Computed values

At the r2SCAN meta-GGA level, Y$_3$ZnAl$_2$ in P4/mmm, no. 123 shows a cell volume (6 atoms) of 138.9 Å³.
At the r2SCAN meta-GGA level, Gd$_2$CrN$_2$ in I4/mmm, no. 139 shows a volume of the unit cell (Z = 2) of 158.6 Å³.